Simulation summary

Crystal & Symmetry & Case & observed & Method & Remark & Result \\
\hline
CaAl2S4 & Fddd & - & - & r2SCAN & - & mean longitudinal optical phonon energy 39 meV \\
BaMnO6SrW & F-43m, No. 216 & - & - & r2SCAN+U and HSE06 & has imaginary modes & high-frequency dielectric constant ε$_∞$ 4.31; index of refraction 2.08; birefringence 0.000; reflectivity below the band gap 0.122; clamped-ion polarisability 16.9 Å³ per formula unit; wavenumber of the highest-lying longitudinal polar phonon 743 cm-1 \\
CdSe & Pmmn & (100) surface, 6.5 Å film & CdSe (hexagonal, P63mc): surface electron affinity = 4.95 eV & HSE06 & - & CBM depth below vacuum 3.99 eV \\
Sc2SeS & R3m & (0001) surface, ending in Se over Sc & - & r2SCAN & - & E$_{vac}$ − E$_F$ 5.80 eV \\
L12 MnNi$_3$ & Pm$\bar{3}$m & - & band gap = 0 eV (ordered fcc, metallic, no gap) & HSE06 & - & calculated E$_g$ 0.00 eV \\
largely disordered AuZr/a-ZrO$_2$ gate stack, interfacial oxygen 7 nm⁻² & - & - & - & r2SCAN & a learned potential made the glass & work function of the separated electrode 4.622 eV \\
niobium gallium carbide MAX phase & P6$_3$/mmc & - & - & HSE06 & - & mean density of states in a window of roughly ±0.2 eV centred on E$_F$ 0.339 states/eV per atom \\
Nb$_3$CrC$_2$N$_2$ & P3m1 & - & - & r2SCAN & - & mass density 7.604 g cm⁻³; average distance from each atom to its closest neighbor 2.164 Å; a 2.930 Å; c-axis lattice parameter 11.24 Å; average nearest-neighbor distance at the 6-coordinate Cr site 2.095 Å \\